[r2SCAN+U] SnVO4 in I41md: unit cell volume (24 atoms) = 263.3 Å³
[r2SCAN meta-GGA] ZrPtGa5 in P4/mmm: volume of the unit cell (7 atoms) = 121.2 Å³, volume per atom = 17.32 Å³
[DFT (PBEsol)] CuYTe2 in R3m: volume of the unit cell (hexagonal axes, 12 atoms) = 370.6 Å³
[DFT (PBEsol)] TiO in P63/mmc: volume of the conventional unit cell = 37.40 Å³, number of formula units Z = 2
[r2SCAN0] Sn8Ge7VF48 in Fmmm: unit-cell volume = 4575 Å³, number of atoms in the cell = 256
[HSE06 hybrid DFT] NbGaO4 in Pnc2: unit cell volume = 127.2 Å³, number of formula units Z = 2
[rev-vdW-DF2] TlSbTe2 in R-3m: unit cell volume (hexagonal axes) = 405.7 Å³, number of atoms in the cell = 12, volume per atom = 33.81 Å³
[PBE+D3(BJ)] Al2AsP in P-6m2: volume of the conventional unit cell (4 atoms) = 97.11 Å³
[r2SCAN meta-GGA] η-Zn2Ti4N: unit cell volume (Z = 16) = 1542 Å³
[r2SCAN meta-GGA] Hf2N in I41/amd: unit cell volume = 186.5 Å³, number of atoms in the cell = 12, volume per atom = 15.54 Å³
[r2SCAN meta-GGA] SrZrB2O6 in R-3: unit cell volume (hexagonal axes) = 367.5 Å³, number of formula units Z = 3, volume per atom = 12.25 Å³
[HSE06 hybrid DFT] Zn5Ni in R32: unit-cell volume (hexagonal axes, Z = 3) = 243.9 Å³, volume per atom = 13.55 Å³